DFT results

Cu₂ZnSiTe₂Se₂ (No. 42), p-type conduction
functional: HSE06 + SOC
highest power factor over relaxation time (300 K): 14 ×10¹⁰ W/(m K² s)
highest power factor over relaxation time (600 K): 37 ×10¹⁰ W/(m K² s)
highest power factor over relaxation time (900 K): 60 ×10¹⁰ W/(m K² s)

Ti₃GaN (100) (No. 127), 11.3 Å thick film
functional: SG4
calculated band gap: 0.0 eV

La₅PdZn₄ (No. 123)
functional: r2SCAN meta-GGA
width of hyperbolic range: 0.00 eV
mean interband ε2 from 800 to 2500 nm: 36

Ca4GeTe5 (R-3m)
functional: HSE06 hybrid DFT
calculated least direct gap: 2.19 eV
calculated band gap with spin-orbit coupling: 1.95 eV

Sc₄Mg₃Al (No. 166)
functional: r2SCAN meta-GGA
states at the Fermi level: 0.90 per eV per atom

TiNbAl2 (I-4m2)
functional: r²SCAN+SOC
density of states within about 0.4 eV of the Fermi level: 0.605 states/eV per atom

scheelite SrWO₄ (No. 88), W-on-Sr antisite defect
functional: HSE06 hybrid DFT
transition level above valence band (-1/-2): 5.60 eV
transition level below conduction band (-1/-2): 0.45 eV

ordered Rb₀.₅K₀.₅ZnF₃ (No. 225)
functional: r2SCAN meta-GGA
density: 4.507 g/cm³
mean distance to the nearest neighbour: 2.210 Å
lattice constant a: 8.165 Å
mean distance from K to its 12 nearest neighbours: 2.887 Å
mean distance from Rb to its 12 nearest neighbours: 2.887 Å

YMg₂Sn₃ (No. 65)
functional: r2SCAN meta-GGA
formation energy: -0.4 eV per atom

NiAl₂TiO₆ (No. 146)
functional: r²SCAN+U
bulk modulus: 232 GPa

AgBO₂ (No. 122), for T = 300 K
functional: r2SCAN meta-GGA
cubic forces at classical thermal displacements percent of harmonic: 14
four phonon percent of heat carrying phonons scattering: 13
tunnelling percent of conductivity: 6

Tl₄Si₅O₁₂ (111̄) (No. 15), outermost layer Tl (out of TlSi), subsurface O, O, 2 O, Si (out of TlSi) and Tl, from the bulk band edges
functional: r2SCAN meta-GGA
surface electron affinity: 2.3 eV

Y₃CuGeS₇ (No. 173), substitutional Zr on the Y site, at the chemical potential limit most favorable to the defect
functional: r²SCAN with HSE06 band edges
formation energy with Fermi level at valence band top (charge +1): -0.67 eV
formation energy with Fermi level at valence band top (charge 0): 1.41 eV
formation energy with Fermi level at valence band top (charge -1): 4.00 eV
formation energy with Fermi level at valence band top (charge -2): 6.57 eV
formation energy with Fermi level at valence band top (charge -3): 8.76 eV

CaNi₅Si₂ (No. 71)
functional: r2SCAN meta-GGA
states at the Fermi level: 0.51 per eV per atom

layered perovskite LiLaTiO₄
functional: r2SCAN meta-GGA
field gradient Vzz (Li): 0.20 ×10²¹ V/m²
field gradient's asymmetry (Li): 0.00
quadrupole coupling size (Li): 0.196 MHz
highest NQR line (Li): 0.098 MHz
field gradient Vzz (La): -13.7 ×10²¹ V/m²
field gradient's asymmetry (La): 0.00

InGaSb₂ (100) [zincblende (110)]/GaSb (110) interface
functional: r²SCAN+rVV10
work of separation: 1.31 J/m²
shortest distance across: 2.63 Å
interface dipole: 0.02 eV

Sc₂AlN₃ (No. 11)
functional: AK13
hole mass (harmonic mean over directions): 0.476 m_e

Ca₃GeN₃ (No. 148)
functional: r2SCAN meta-GGA
remark: without LO-TO splitting
highest zone-center phonon: 652 cm⁻¹

Cd₄BeSe₅ (No. 82)
functional: r²SCAN+rVV10
vibrational free energy (50 K): 28 meV/atom
vibrational free energy (100 K): 22 meV/atom
vibrational free energy (200 K): -2 meV/atom
vibrational free energy (298 K): -37 meV/atom
vibrational free energy (600 K): -187 meV/atom
vibrational free energy (1000 K): -445 meV/atom

Cs₂TeI₄Cl₂ (No. 139)
functional: r²SCAN+rVV10
mean Bader charge (Cs): 0.85 e
mean Bader charge (Te): 1.22 e
mean Bader charge (I): -0.42 e
mean Bader charge (Cl): -0.62 e

Ba₃In₂As₄ (No. 15), for T = 300 K
functional: r²SCAN+rVV10
median free path (heat carriers): 36 nm
median speed (heat carriers): 1.9 km/s
median lifetime (heat carriers): 17 ps

Al6C3N2 (R-3m)
functional: r2SCAN meta-GGA
lattice constant a: 3.256 Å
lattice constant c: 40.25 Å
density: 3.045 g/cm³
mean distance to the nearest neighbour: 1.898 Å
measured: a = 3.248, c = 40.03 Å (X-ray diffraction), density 3.04 g/cm³

amorphous Ge17Te83
functional: a learned potential
density: 5.447 g/cm³
number density: 27.740 atoms/nm³
mean coordination: 2.558

TlNpS₂F (No. 11)
functional: r²SCAN+rVV10
other spins edge below the valence band top: 0.46 eV
other spins edge above the conduction band bottom: 0.80 eV